Computed values

[DFT (r2SCAN)] ZnMoZrHf (space group P4mm): volume-normalised absorption cross-section of a small spherical particle in water over 400–700 nm = 11 μm²/μm³, volume-normalised absorption cross-section of a small spherical particle in water over 700–1350 nm = 6.9 μm²/μm³
[DFT (r2SCAN)] Hf2O (space group Pnnm): volume-normalised absorption cross-section of a small spherical particle in water over 400–700 nm = 15 μm²/μm³, volume-normalised absorption cross-section of a small spherical particle in water over 700–1350 nm = 5.9 μm²/μm³
[r²SCAN+rVV10] Bi4La8SbTe3 (space group R-3m): volume-normalised absorption cross-section of a small spherical particle in water over 400–700 nm = 11 μm²/μm³, volume-normalised absorption cross-section of a small spherical particle in water over 700–1350 nm = 6.6 μm²/μm³
[DFT (r2SCAN)] Zr2FeAu (space group P4/mmm): volume-normalised absorption cross-section of a small spherical particle in water over 400–700 nm = 17 μm²/μm³, volume-normalised absorption cross-section of a small spherical particle in water over 700–1350 nm = 6.4 μm²/μm³
[DFT (r2SCAN)] RuCoMnV (space group F-43m): volume-normalised absorption cross-section of a small spherical particle in water over 400–700 nm = 6.9 μm²/μm³, volume-normalised absorption cross-section of a small spherical particle in water over 700–1350 nm = 2.5 μm²/μm³
[DFT (r2SCAN)] PdMgTe (space group F-43m): volume-normalised absorption cross-section of a small spherical particle in water over 400–700 nm = 6.5 μm²/μm³, volume-normalised absorption cross-section of a small spherical particle in water over 700–1350 nm = 3.4 μm²/μm³
[DFT (r2SCAN)] Au2Mg5Ca (space group Immm): volume-normalised absorption cross-section of a small spherical particle in water over 400–700 nm = 18 μm²/μm³, volume-normalised absorption cross-section of a small spherical particle in water over 700–1350 nm = 3.1 μm²/μm³
[r²SCAN+rVV10] AgCu2SbTe4 (space group I-42m): volume-normalised absorption cross-section of a small spherical particle in water over 400–700 nm = 14 μm²/μm³, volume-normalised absorption cross-section of a small spherical particle in water over 700–1350 nm = 6.4 μm²/μm³
[DFT (r2SCAN)] CoMnTi (space group Imma): volume-normalised absorption cross-section of a small spherical particle in water over 400–700 nm = 12 μm²/μm³, volume-normalised absorption cross-section of a small spherical particle in water over 700–1350 nm = 4.1 μm²/μm³
[DFT (r2SCAN)] GaCu3Ca4 (space group Pmm2): volume-normalised absorption cross-section of a small spherical particle in water over 400–700 nm = 40 μm²/μm³, volume-normalised absorption cross-section of a small spherical particle in water over 700–1350 nm = 5.5 μm²/μm³
[DFT (r2SCAN)] Zn3Hf (space group Cmcm): volume-normalised absorption cross-section of a small spherical particle in water over 400–700 nm = 15 μm²/μm³, volume-normalised absorption cross-section of a small spherical particle in water over 700–1350 nm = 5.4 μm²/μm³
[DFT (r2SCAN)] Cu5Pd6Sc (space group Cmmm): volume-normalised absorption cross-section of a small spherical particle in water over 400–700 nm = 16 μm²/μm³, volume-normalised absorption cross-section of a small spherical particle in water over 700–1350 nm = 4.4 μm²/μm³
[DFT (r2SCAN)] GaPdSr (space group P2_1/c): volume-normalised absorption cross-section of a small spherical particle in water over 400–700 nm = 26 μm²/μm³, volume-normalised absorption cross-section of a small spherical particle in water over 700–1350 nm = 5.9 μm²/μm³
[r²SCAN+rVV10] ScBaSe2 (space group R-3m): volume-normalised absorption cross-section of a small spherical particle in water over 400–700 nm = 6.1 μm²/μm³, volume-normalised absorption cross-section of a small spherical particle in water over 700–1350 nm = 30 μm²/μm³
[DFT (r2SCAN)] Pt2SrBa2 (space group P4/mbm): volume-normalised absorption cross-section of a small spherical particle in water over 400–700 nm = 16 μm²/μm³, volume-normalised absorption cross-section of a small spherical particle in water over 700–1350 nm = 8.5 μm²/μm³
[DFT (r2SCAN)] ZnFe2 (space group I4_1/amd): volume-normalised absorption cross-section of a small spherical particle in water over 400–700 nm = 18 μm²/μm³, volume-normalised absorption cross-section of a small spherical particle in water over 700–1350 nm = 4.5 μm²/μm³
[DFT (r2SCAN)] Ga2Ni2ScY (space group P-3m1): volume-normalised absorption cross-section of a small spherical particle in water over 400–700 nm = 22 μm²/μm³, volume-normalised absorption cross-section of a small spherical particle in water over 700–1350 nm = 5.9 μm²/μm³
[DFT (r2SCAN)] TaFeNiAl (space group F-43m): volume-normalised absorption cross-section of a small spherical particle in water over 400–700 nm = 8.9 μm²/μm³, volume-normalised absorption cross-section of a small spherical particle in water over 700–1350 nm = 3.0 μm²/μm³
[DFT (r2SCAN)] Ce2N2H (space group P-3m1): volume-normalised absorption cross-section of a small spherical particle in water over 400–700 nm = 6.3 μm²/μm³, volume-normalised absorption cross-section of a small spherical particle in water over 700–1350 nm = 0.98 μm²/μm³
[DFT (r2SCAN)] Ti4Ge3Si (space group P2_1/m): volume-normalised absorption cross-section of a small spherical particle in water over 400–700 nm = 16 μm²/μm³, volume-normalised absorption cross-section of a small spherical particle in water over 700–1350 nm = 5.3 μm²/μm³
[DFT (r2SCAN)] Zr8C5N3 (space group R-3m): volume-normalised absorption cross-section of a small spherical particle in water over 400–700 nm = 14 μm²/μm³, volume-normalised absorption cross-section of a small spherical particle in water over 700–1350 nm = 17 μm²/μm³
[DFT (r2SCAN)] AlZnB (space group P-3m1): volume-normalised absorption cross-section of a small spherical particle in water over 400–700 nm = 6.7 μm²/μm³, volume-normalised absorption cross-section of a small spherical particle in water over 700–1350 nm = 2.2 μm²/μm³
[DFT (r2SCAN)] Ga8Rh3Dy3 (space group Immm): volume-normalised absorption cross-section of a small spherical particle in water over 400–700 nm = 13 μm²/μm³, volume-normalised absorption cross-section of a small spherical particle in water over 700–1350 nm = 5.5 μm²/μm³
[DFT (r2SCAN)] Zr4NiC3 (space group P63/mmc): volume-normalised absorption cross-section of a small spherical particle in water over 400–700 nm = 15 μm²/μm³, volume-normalised absorption cross-section of a small spherical particle in water over 700–1350 nm = 4.0 μm²/μm³